| Compound | Space group | Theory | Result |
|---|---|---|---|
| carborundum (SiC) | Pmma | DFT (LDA) | unit-cell volume (4 atoms) 41.73 Å³; volume per atom 10.43 Å³ |
| HfZrSi<sub>2</sub> | P2<sub>1</sub>/m | SevenNet-0 (machine-learned potential) | conventional cell volume 140.1 Å³; number of formula units Z 2; volume per atom 17.51 Å³ |
| MgP<sub>2</sub> | P2<sub>1</sub>/c | DFT (r2SCAN) | cell volume V (Z = 8) 555.4 Å³; volume per atom 23.14 Å³ |
| ilmenite-type CaPbO3 | R-3 | DFT-PBE | cell volume (hexagonal axes, 30 atoms) 449.1 Å³; volume per atom 14.97 Å³ |
| germanium(IV) oxide (GeO<sub>2</sub>) | I4/m | PET-OMAD-S (machine-learned potential) | cell volume (24 atoms) 275.4 Å³; volume per atom 11.48 Å³ |
| RuBe3 | Fm-3m | DFT (r2SCAN) | volume of the conventional unit cell (Z = 4) 150.2 Å³ |
| Ca<sub>2</sub>STe | P-6m2 | DFT (LDA) | unit-cell volume 128.4 Å³; number of formula units Z 1 |
| BaGaBO<sub>3</sub>F<sub>2</sub> | P6<sub>3</sub>/m | DFT-PBEsol | volume of the conventional unit cell (16 atoms) 195.9 Å³ |
| Ti | Im-3m | DFT (r2SCAN) | unit-cell volume 35.82 Å³; number of atoms in the cell 2 |
| K<sub>3</sub>PmSb<sub>2</sub>Te<sub>6</sub> | C2/m | r²SCAN+rVV10 | unit cell volume (24 atoms) 855.1 Å³ |
| Cu<sub>5</sub>Sn<sub>4</sub>Sb<sub>2</sub> | P-3m1 | r²SCAN+rVV10 | conventional cell volume (11 atoms) 213.9 Å³ |
| NbGeAs | P4/nmm | LAK | unit cell volume (Z = 2) 105.1 Å³; volume per atom 17.51 Å³ |
| Ni<sub>3</sub>PtGa<sub>4</sub> | R3 | DFT (r2SCAN) | unit cell volume (hexagonal axes) 312.0 Å³; number of atoms in the cell 24; volume per atom 13.00 Å³ |
| kappa-Hf<sub>9</sub>W<sub>4</sub>Co | - | DFT (r2SCAN) | volume of the conventional unit cell 549.1 Å³; number of formula units Z 2 |
| Ta<sub>3</sub>NbBi<sub>4</sub> | C2 | DFT-PBEsol | volume of the unit cell (16 atoms) 363.0 Å³; volume per atom 22.69 Å³ |
| Zr<sub>6</sub>Ta<sub>3</sub>IrRh<sub>2</sub> | Cmmm | DFT (r2SCAN) | volume of the unit cell 454.9 Å³; number of formula units Z 2 |